Simulation summary

Task: estimate the r²SCAN result for CoNi3Sc2Si4 in P-4m2.
Answer: states at the Fermi level 0.43 per eV per atom

Task: estimate the r²SCAN result for CaLaCo2Ge4 in Amm2.
Answer: states at the Fermi level 0.55 per eV per atom

Q: What does r²SCAN give for CuFe2Rh in P4/mmm?
A: The states at the Fermi level is 0.58 per eV per atom.

Task: estimate the r²SCAN result for NpAuGa in P63/mmc.
Answer: states at the Fermi level 0.72 per eV per atom

Task: estimate the r²SCAN result for LaNiPtSn2 in P2_1/m.
Answer: states at the Fermi level 0.54 per eV per atom

Task: estimate the r²SCAN result for MgNb4S8 in P6_3/mmc.
Answer: states at the Fermi level 0.35 per eV per atom

Task: estimate the r²SCAN result for Mg4MnPd15 in P4/mmm.
Answer: states at the Fermi level 0.89 per eV per atom

Q: What does r²SCAN give for GaIr2Ni5 in Fmmm?
A: The states at the Fermi level is 1.03 per eV per atom.

Q: What does r²SCAN give for Hf5NiSn3 in P6_3/mcm?
A: The states at the Fermi level is 0.79 per eV per atom.

Q: What does r²SCAN give for Al3Hf3Zn in C2/m?
A: The states at the Fermi level is 0.46 per eV per atom.

Q: What does r²SCAN give for AlC2SiTa4 in P-6m2?
A: The states at the Fermi level is 0.28 per eV per atom.

Q: What does r2SCAN+rVV10 give for La4InBiO in Cmcm?
A: The states at the Fermi level is 0.70 per eV per atom.

Task: estimate the r²SCAN result for La3WC3 in Cmcm.
Answer: states at the Fermi level 0.26 per eV per atom

Q: What does r²SCAN give for Ni9Sb2V in P4/mmm?
A: The states at the Fermi level is 0.59 per eV per atom.

Task: estimate the r²SCAN result for CaLaMg2Sn2 in P-3m1.
Answer: states at the Fermi level 0.35 per eV per atom

Q: What does r²SCAN give for CuPtScZr in F-43m?
A: The states at the Fermi level is 0.78 per eV per atom.

Q: What does r²SCAN give for Cu2LaZn in R-3m?
A: The states at the Fermi level is 0.62 per eV per atom.

Task: estimate the r²SCAN result for Au4Ba2Ga3Ge in P-4m2.
Answer: states at the Fermi level 0.55 per eV per atom

Q: What does r²SCAN give for MnNiP4 in P2/m?
A: The states at the Fermi level is 0.10 per eV per atom.

Q: What does r²SCAN give for La2Rh3GeSi4 in P-4m2?
A: The states at the Fermi level is 0.45 per eV per atom.

Task: estimate the r²SCAN result for CoGeLa2 in P2_1/m.
Answer: states at the Fermi level 0.67 per eV per atom

Task: estimate the r²SCAN result for Ti4Sn2C in I4/mmm.
Answer: states at the Fermi level 0.42 per eV per atom

Q: What does r²SCAN give for In12Mg7Sn in R-3?
A: The states at the Fermi level is 0.42 per eV per atom.

Task: estimate the r²SCAN result for MnRhRuV in F-43m.
Answer: states at the Fermi level 0.25 per eV per atom